DFT results

| Crystal | Space group | Method | Result |
|---|---|---|---|
| HfGeSi4N8 | Pm | DFT-r2SCAN | volume of the conventional unit cell (Z = 1) 164.0 Å³ |
| Fe2Al3 | I4/mmm | DFT-PBEsol | volume of the conventional unit cell 120.9 Å³; number of formula units Z 2 |
| HfV2PtS8 | C2/m | SevenNet-0 (machine-learned potential) | volume of the conventional unit cell (24 atoms) 467.9 Å³ |
| TiRhPdZn | F-43m | DFT-r2SCAN | volume of the conventional unit cell 228.2 Å³; number of atoms in the cell 16; volume per atom 14.26 Å³ |
| InI | Cmcm | HSE06+D3 | volume of the conventional unit cell (8 atoms) 275.9 Å³ |
| Ti2Co3Ir3 | R-3m | SOGGA | volume of the conventional unit cell (hexagonal axes) 303.7 Å³; number of atoms in the cell 24 |
| Ag2ZnSnS4 | I-42m | DFT-HSE06 | volume of the conventional unit cell 371.6 Å³; number of formula units Z 2 |
| gamma-TiAl | P4/mmm | DFT-PBEsol | volume of the conventional unit cell 31.53 Å³; number of atoms in the cell 2 |
| Lu5Re2C7 | Cmmm | DFT-r2SCAN | volume of the conventional unit cell (28 atoms) 371.8 Å³; volume per atom 13.28 Å³ |
| PtCuPS2 | Cmc2_1 | DFT-PBEsol | volume of the conventional unit cell 324.8 Å³; number of atoms in the cell 20 |
| Sc3Ru2Au | P4/mmm | DFT-HSE06 | volume of the conventional unit cell (Z = 1) 103.1 Å³; volume per atom 17.18 Å³ |
| Ag2MgC2O6 | R-3 | DFT-PBEsol | volume of the conventional unit cell (hexagonal axes) 359.8 Å³; number of formula units Z 3; volume per atom 10.90 Å³ |
| MnS2 | Pa-3 | DFT-PBEsol | volume of the conventional unit cell 160.8 Å³; number of formula units Z 4 |
| BaPt3P | P4mm | OFR2 | volume of the conventional unit cell 95.30 Å³; number of formula units Z 1 |
| BaIr2Ni | R-3m | HSE12s+SOC | volume of the conventional unit cell (hexagonal axes, Z = 3) 274.4 Å³; volume per atom 22.87 Å³ |
| SrB2O4 | Pbcn | r2SCAN+rVV10 | volume of the conventional unit cell 337.7 Å³; number of formula units Z 4; volume per atom 12.06 Å³ |
| MoRh2Zn | P4/mmm | DFT-PBEsol | volume of the conventional unit cell 55.04 Å³; number of atoms in the cell 4 |
| Mn2UPuO8 | Cmmm | r2SCAN+U | volume of the conventional unit cell (24 atoms) 303.4 Å³; volume per atom 12.64 Å³ |
| SrCa3Pd4P4 | Pmm2 | DFT-PBEsol | volume of the conventional unit cell 238.8 Å³; number of atoms in the cell 12 |
| Ag2HgGeSeS3 | Pmn2_1 | DFT-r2SCAN | volume of the conventional unit cell (16 atoms) 381.6 Å³; volume per atom 23.85 Å³ |
| half-Heusler HfCoBi | F-43m | DFT (LDA) | volume of the conventional unit cell 220.8 Å³; number of atoms in the cell 12; volume per atom 18.40 Å³ |
| TaRh | P4/nmm | DFT-PBEsol | volume of the conventional unit cell (4 atoms) 63.04 Å³ |
| Hf3As2Te2 | R-3m | r2SCAN+rVV10 | volume of the conventional unit cell (hexagonal axes, 21 atoms) 504.0 Å³ |
| LiFeS2O8 | C2/m | DFT-PBEsol | volume of the conventional unit cell (Z = 2) 272.7 Å³ |
| Au | Fm-3m | RPBE+D3 | volume of the conventional unit cell 73.61 Å³; number of atoms in the cell 4; volume per atom 18.40 Å³ |
| SrCoPdO6 | P-31m | PET-OMat-S (machine-learned potential) | volume of the conventional unit cell 241.1 Å³; number of formula units Z 2 |
| Ti2V4C5 | C2/m | DFT-r2SCAN | volume of the conventional unit cell 222.0 Å³; number of formula units Z 2 |
| Sc2CuSi2 | P4/mbm | MS0 | volume of the conventional unit cell 166.0 Å³; number of atoms in the cell 10; volume per atom 16.60 Å³ |
| Mg2Pb2SSe3 | P3m1 | DFT-r2SCAN | volume of the conventional unit cell 250.6 Å³; number of formula units Z 1 |
| Li2PbF6 | P-31m | DFT-PBEsol | volume of the conventional unit cell (9 atoms) 102.4 Å³; volume per atom 11.37 Å³ |
| Ba3HfPb2O9 | P4/mmm | DFT-r2SCAN | volume of the conventional unit cell (Z = 1) 230.0 Å³ |
| YPtAuAg | I-4m2 | r2SCAN+rVV10 | volume of the conventional unit cell (Z = 2) 147.4 Å³; volume per atom 18.42 Å³ |